Calculated properties

1. hexagonal intermetallic Cs3Au3Hg (space group P-62m, hexagonal): optB86b-vdW volume of the conventional unit cell 294.3 Å³, number of atoms in the cell 7
2. monoclinic Sc5SiSe2S3 (space group C2/m, monoclinic): PBEsol volume of the conventional unit cell (22 atoms) 437.1 Å³
3. Au4Ag2ZnCd (space group I4/mmm): r2SCAN cell volume V (16 atoms) 276.9 Å³
4. YNiPb2 (space group Cmcm): r2SCAN cell volume (16 atoms) 367.5 Å³, volume per atom 22.97 Å³
5. rhombohedral intermetallic Mg2Zn3Al (space group R-3m, rhombohedral): r2SCAN+D3(BJ) cell volume V (hexagonal axes, Z = 3) 292.3 Å³, volume per atom 16.24 Å³
6. cubic Ti4GeC3 (space group P-43m, cubic): GFN1-xTB (tight binding) unit-cell volume (8 atoms) 120.1 Å³, volume per atom 15.01 Å³
7. hexagonal titanium manganese silicide (TiMn6Si6) (space group P6/mmm, hexagonal): r2SCAN volume of the conventional unit cell 164.6 Å³, number of formula units Z 1
8. LaIn2 (space group Cmmm): SevenNet-l3i5 (machine-learned potential) cell volume V (Z = 2) 169.4 Å³, volume per atom 28.24 Å³
9. VRhZn (space group P4/nmm): optB88-vdW unit cell volume (6 atoms) 82.53 Å³, volume per atom 13.75 Å³
10. TiMoSn (space group Cmcm): r2SCAN cell volume 211.8 Å³, number of formula units Z 4, volume per atom 17.65 Å³
11. Ga2SbP2As (space group Imm2): PBEsol unit cell volume 267.8 Å³, number of formula units Z 2, volume per atom 22.32 Å³
12. K (space group Im-3m): r2SCAN+D4 unit cell volume 150.2 Å³, number of atoms in the cell 2, volume per atom 75.08 Å³